Calculated properties

CaNiGe2O6 in C2/c by r²SCAN+U → magnetic moment 0.00 μB/formula unit
orthorhombic Ca3 Cu2 Ni1 Sn3 in Imm2 by DFT (PBE) → magnetic moment 0.00 μB/formula unit
orthorhombic Ag2 Al6 Au2 Cu6 Ni3 in Cmmm by r2SCAN meta-GGA → magnetic moment 0.00 μB/formula unit
tetragonal Cu3 Ti2 in P4/nmm by DFT (PBEsol) → magnetic moment 0.33 μB/formula unit
monoclinic Hf1 O6 Zr2 in P2_1/c by r2SCAN meta-GGA → magnetic moment 0.00 μB/formula unit
rhombohedral Be2 H8 K2 Sr1 in R-3m by r²SCAN+rVV10 → magnetic moment 0.00 μB/formula unit
rhombohedral Ir2 O3 in R-3c by r2SCAN meta-GGA → magnetic moment 0.00 μB/formula unit
orthorhombic Ba4 Cr1 O8 Ta1 in Cmmm by PBE+U → magnetic moment 0.00 μB/formula unit
rhombohedral O56 Sc15 Si15 Sn1 Y1 in R-3c by r2SCAN meta-GGA → magnetic moment 0.00 μB/formula unit
monoclinic K2 Mo3 O10 in C2/c by r²SCAN+rVV10 → magnetic moment 0.00 μB/formula unit
ZrMn2 Laves phase by DFT (PBEsol) (remark: other calculations of this phase find no net moment) → magnetic moment 0.95 μB/formula unit
hexagonal B2 Ho1 Ni3 in P6/mmm by MGGAC (remark: not the ground state) → magnetic moment 3.71 μB/formula unit
monoclinic C2 O6 Rb1 Sm1 in C2/c by DFT (PBEsol) (remark: other calculations of this phase find no net moment) → magnetic moment 5.0 μB/formula unit
Sr2La2O5 in Cmcm by PBE0 → magnetic moment 0.00 μB/formula unit
trigonal Co1 Cu9 Sb2 in P-3m1 by DFT (PBEsol) (remark: another spin order may be lower) → magnetic moment 1.31 μB/formula unit
rhombohedral Ac1 K1 S2 in R-3m by r2SCAN meta-GGA → magnetic moment 0.00 μB/formula unit
orthorhombic Ga1 P2 Te4 Zr4 in Pmma by r2SCAN meta-GGA → magnetic moment 0.00 μB/formula unit
tetragonal Be4 Se1 Te3 in I-42m by HSE06 hybrid DFT → magnetic moment 0.00 μB/formula unit
Cs2SbBr4 in I4/mmm by r²SCAN+rVV10 → magnetic moment 0.00 μB/formula unit
orthorhombic Co1 Nb1 Re1 in Imma by r2SCAN meta-GGA → magnetic moment 0.00 μB/formula unit
cubic Fe3 Ge1 in Pm-3n by MS-B86bl → magnetic moment 7.71 μB/formula unit
tetragonal Co1 Ge1 Sr1 in P4/nmm by r²SCAN+rVV10 → magnetic moment 0.00 μB/formula unit
CrFe2Ga in F-43m by TPSS (remark: doubtful) → magnetic moment 2.01 μB/formula unit
rhombohedral Cu2 Nb1 O8 V3 in R-3m by r2SCAN meta-GGA → magnetic moment 0.00 μB/formula unit
monoclinic Br1 Hf1 I1 N2 Zr1 in P2 by r2SCAN meta-GGA → magnetic moment 0.00 μB/formula unit
MnCoNiGe in F-43m by r2SCAN meta-GGA → magnetic moment 5.96 μB/formula unit
orthorhombic Ge2 Mn1 Ni1 Y1 in F222 by BEEF-vdW (remark: another spin order may be lower) → magnetic moment 3.54 μB/formula unit
triclinic Al1 Ga1 Nd1 O6 Tb1 in P-1 by HSE06 hybrid DFT (remark: 4f moments left out) → magnetic moment 0.00 μB/formula unit
trigonal Li2 Mn1 N2 in P-3m1 by r2SCAN meta-GGA (remark: other calculations of this phase find no net moment) → magnetic moment 3.0 μB/formula unit
orthorhombic Rh1 Ti3 in Cmcm by r2SCAN meta-GGA → magnetic moment 0.00 μB/formula unit
cubic Fe2 Si1 Ti1 in Fm-3m by DFT (PBEsol) → magnetic moment 0.00 μB/formula unit
monoclinic Ir16 O48 Sr7 Zn1 in Cm by r2SCAN meta-GGA → magnetic moment 0.00 μB/formula unit